Computed values

compound  symmetry  case  method  electronic heat capacity coefficient γ [mJ/(mol K²)]  lab value
beta-NbPt3  -  ε_biax = -2.4% in the (010) plane  PBEsol+DMFT  4.144  -
monoclinic Ir2Co8NiRu  C2, #5  -  PBEsol+DMFT  104.71  -
La4NiPt3Sn2  Cm  -  PBEsol+DMFT  16.42  -
PrCrO4  I41/amd  (100) surface, 3.6 Å film  PBEsol+DMFT  33.222  -
NiWAs2  P63/mmc  on the lattice of NiWP2  PBEsol+DMFT  2.348  -
orthorhombic WVS4  Cmm2, #35  -  PBEsol+DMFT  7.848  -
GdCoSi3  I4mm  (100) surface, 4.0 Å film  PBEsol+DMFT  12.690  -
infinite-layer SrCuO2  -  -  PBEsol+DMFT  2.716  -
HfTiI5Br  Amm2  2 + 2 superlattice  PBEsol+DMFT  47.168  -
Fe2NiAl3  P4/mmm  -  PBEsol+DMFT  25.650  -
FeN2  Pnnm  -  PBEsol+DMFT  19.080  -
rhombohedral Mg4RhNi2Ag  R-3m, #166  -  PBEsol+DMFT  12.352  -
orthorhombic Sr2Ni3Ag4  Fmmm, #69  -  PBEsol+DMFT  15.750  -
cubic Pd3Ge  Pm-3m, #221  -  PBEsol+DMFT  1.480  -
rhombohedral TiRh3  R-3m, #166  -  PBEsol+DMFT  9.280  TiRh3 (Pm-3m): Sommerfeld coefficient = 11.4 mJ/(mol K²) (low-temperature specific heat)
monoclinic HfNbSe2Te2  C2/m, #12  -  PBEsol+DMFT  8.484  -
hexagonal Sc3Ti3FeBiSb  P-6, #174  -  PBEsol+DMFT  56.988  -
CrIr5As  P4/mmm  -  PBEsol+DMFT  14.686  -
orthorhombic Ta3Nb2W  Cmmm, #65  -  PBEsol+DMFT  17.340  -
Ru11Si5  Pm-3m  on the lattice of Fe11Si5  PBEsol+DMFT  37.30  -
monoclinic Mo2Ta2C3  C2/m, #12  -  PBEsol+DMFT  7.252  -
hexagonal Fe4ZnGaN2  P-6m2, #187  -  PBEsol+DMFT  66.488  -
WCr2O8  P-3m1  on the lattice of WMo2O8  PBEsol+DMFT  12.42  -
tetragonal NbW3Co8  P-4m2, #115  -  PBEsol+DMFT  73.96  -